DFT results

ordered Hf0.75Zr0.25S2 (#166), chlorine replacing sulfur (Cl(S)), site 6c at 0 0 0.25 by HSE06 hybrid DFT -> ε(0/+) − E_v 1.68 eV, donor ionization energy (0/+) 0.02 eV
monoclinic HfO2 (P21/c), interstitial N by r2SCAN meta-GGA (remark: N_i(-3) can rearrange into a lower defect; the host may rearrange around N_i(-3); N_i can rearrange into a lower defect) -> ε(3−/−) − E_v 2.92 eV
SrB2O4 (#60), beryllium replacing boron (Be(B)) by r2SCAN with HSE06 band edges -> ε(0/+) − E_v 0.24 eV, donor ionization energy (0/+) 6.59 eV, acceptor ionization energy (−/0) 1.76 eV, E_c − ε(−/0) 5.07 eV
KAgO (#139), carbon replacing oxygen (C(O)) by r2SCAN with HSE06 band edges -> ε(+/2+) − E_v 0.07 eV, E_c − ε(+/2+) 2.87 eV, ε(0/+) − E_v 1.66 eV, donor ionization energy (0/+) 1.28 eV, acceptor ionization energy (−/0) 2.30 eV, E_c − ε(−/0) 0.64 eV
BiSb3Se6 (#11), antimony self-interstitial (Sb(i)) by HSE06 hybrid DFT -> ε(+/3+) − E_v 0.65 eV, E_c − ε(+/3+) 0.17 eV
beta-Ga2O3 (#12), boron replacing gallium (B(Ga)), site 4i at 0.09 0 0.29 by HSE06 hybrid DFT -> ε(+/2+) − E_v 0.61 eV, E_c − ε(+/2+) 3.60 eV, ε(0/+) − E_v 0.78 eV, donor ionization energy (0/+) 3.43 eV
ordered Hf0.875Zr0.125O2 (#2), niobium replacing zirconium (Nb(Zr)) by r2SCAN with HSE06 band edges -> acceptor ionization energy (−/0) 4.26 eV
ThNBr (P4/nmm), Nb on Th's site by HSE06 hybrid DFT -> ε(0/+) − E_v 1.71 eV, donor ionization energy (0/+) 1.92 eV, acceptor ionization energy (−/0) 3.29 eV, E_c − ε(−/0) 0.34 eV
ordered Hf0.5Zr0.5O2 (#65), titanium replacing zirconium (Ti(Zr)) by DD-RSH-CAM -> ε(2−/−) − E_v 5.54 eV
BeGeN2 (#33), lithium replacing beryllium (Li(Be)) by HSE06 hybrid DFT (remark: further charges may be stable) -> acceptor ionization energy (−/0) 0.44 eV, E_c − ε(−/0) 4.58 eV
InGaZnO4 (#10), fluorine–lithium defect pair (F(i)–Li(Zn)), an ordered alloy by PBE0 (remark: Li_Zn–F_i can rearrange into a lower defect) -> ε(2−/−) − E_v 1.87 eV
tetragonal LaOF, cobalt replacing lanthanum (Co(La)) by r2SCAN with HSE06 band edges -> ε(3−/2−) − E_v 5.51 eV, E_c − ε(3−/2−) 0.86 eV, ε(4−/3−) − E_v 6.00 eV, E_c − ε(4−/3−) 0.37 eV
BaZr(BO3)2 (#148), fluorine replacing oxygen (F(O)) by HSE06 hybrid DFT -> ε(−/+) − E_v 4.88 eV, E_c − ε(−/+) 1.17 eV
ordered Ga0.125Al0.875N (#8), silicon replacing gallium (Si(Ga)) by r2SCAN with HSE06 band edges -> ε(0/+) − E_v 5.17 eV, donor ionization energy (0/+) 0.06 eV
ordered Ga0.25Al0.75Sb (#215), magnesium replacing gallium (Mg(Ga)) by r2SCAN+rVV10 with HSE06 band edges -> acceptor ionization energy (−/0) 0.04 eV, E_c − ε(−/0) 1.08 eV
alpha-GaN, cadmium replacing gallium (Cd(Ga)) by r2SCAN with HSE06 band edges -> acceptor ionization energy (−/0) 0.79 eV, E_c − ε(−/0) 2.41 eV; vs measured: GaN (P63mc): defect level above the valence band = 550 meV (for Cd, acceptor on Ga site, low concentration); GaN (wurtzite, P63mc): defect level above the valence band = 0.55 eV (for Cd, acceptor, Ga site)
SrCu2GeS4 (#154), nitrogen replacing sulfur (N(S)), site 6c at 0.1 0.77 0.5 by r2SCAN with HSE06 band edges -> acceptor ionization energy (−/0) 0.75 eV, E_c − ε(−/0) 1.64 eV
monoclinic ZrO2, nitrogen–germanium defect pair (N(O)–Ge(Zr)) by HSE06 hybrid DFT (remark: Ge_Zr–N_O(+5) has rearranged away from the named sites) -> ε(4+/5+) − E_v 0.79 eV, E_c − ε(4+/5+) 4.42 eV
Ag2BeSnS4 (#82), tin-on-silver antisite defect (Sn(Ag)), site 2c at 0 0.5 0.25 by r2SCAN with HSE06 band edges -> ε(2+/3+) − E_v 0.20 eV, E_c − ε(2+/3+) 1.88 eV, ε(+/2+) − E_v 0.39 eV, E_c − ε(+/2+) 1.68 eV, ε(−/+) − E_v 1.79 eV, E_c − ε(−/+) 0.28 eV
orthorhombic RuTe2, oxygen replacing tellurium (O(Te)) by r2SCAN with HSE06 band edges (remark: further charges may be stable) -> ε(2−/0) − E_v 0.97 eV, E_c − ε(2−/0) 0.11 eV
amorphous Si4O5N2, C on O's site, mean over sites by HSE06 hybrid DFT (remark: this method failed its lab check in oxides; a learned potential made the glass; HSE06 spreads holes too much in silica) -> ε(+/2+) − E_v 0.65 eV, E_c − ε(+/2+) 4.80 eV, ε(0/+) − E_v 1.67 eV, donor ionization energy (0/+) 3.78 eV, acceptor ionization energy (−/0) 2.80 eV, E_c − ε(−/0) 2.66 eV
HoAsO4 (I41/amd), As vacancy by HSE06 hybrid DFT (remark: 4f levels left out) -> ε(+/2+) − E_v 1.36 eV, E_c − ε(+/2+) 4.71 eV, ε(−/+) − E_v 3.34 eV, E_c − ε(−/+) 2.73 eV, ε(2−/−) − E_v 4.09 eV, E_c − ε(2−/−) 1.98 eV
BeZnSn2As4 (#82), aluminum replacing beryllium (Al(Be)) by r2SCAN with HSE06 band edges -> ε(0/+) − E_v 1.14 eV, donor ionization energy (0/+) 0.01 eV
4H-AlN (P63mc), Al on N's site, site 2a at 0 0 0.31 by HSE06 hybrid DFT (remark: further charges may be stable) -> ε(0/+) − E_v 3.60 eV, donor ionization energy (0/+) 1.71 eV, acceptor ionization energy (−/0) 3.93 eV, E_c − ε(−/0) 1.38 eV, ε(2−/−) − E_v 4.63 eV, E_c − ε(2−/−) 0.67 eV
pyrite-type GeN2 (Pa-3), Ge vacancy by HSE06 hybrid DFT -> ε(3−/2−) − E_v 1.25 eV, E_c − ε(3−/2−) 2.61 eV, ε(4−/3−) − E_v 1.49 eV, E_c − ε(4−/3−) 2.37 eV
zincblende BN, silicon–carbon defect pair (Si(B)–C(B)) by PBE0 -> ε(0/2+) − E_v 4.14 eV
BaLaAgSe2S (#63), missing silver atom (V(Ag)) by r2SCAN+rVV10 with HSE06 band edges (remark: further charges may be stable) -> ε(−/+) − E_v 0.43 eV, E_c − ε(−/+) 1.88 eV
BiInO3 (#33), hydrogen at an interstitial site (H(i)) by r2SCAN with HSE06 band edges -> ε(−/+) − E_v 3.05 eV, E_c − ε(−/+) 1.13 eV
SiSe2 (#14), silicon self-interstitial (Si(i)) by r2SCAN+rVV10 with HSE06 band edges -> ε(2−/−) − E_v 2.81 eV, E_c − ε(2−/−) 0.44 eV
non-crystalline silicon-oxygen (33.3 at.% Si and 66.7 at.% O), hafnium replacing silicon (Hf(Si)), mean over sites by r2SCAN meta-GGA (remark: the same calculation in HSE06 failed its lab check; a learned potential made the glass) -> acceptor ionization energy (−/0) 6.44 eV
CuHg2BS4 (#82), silicon replacing boron (Si(B)) by r2SCAN with HSE06 band edges (remark: further charges may be stable) -> ε(0/+) − E_v 1.25 eV, donor ionization energy (0/+) 0.01 eV
SrCa5S6 (C2/m), Sr vacancy by r2SCAN with HSE06 band edges -> ε(−/2+) − E_v 0.63 eV, E_c − ε(−/2+) 2.79 eV, ε(2−/−) − E_v 0.93 eV, E_c − ε(2−/−) 2.49 eV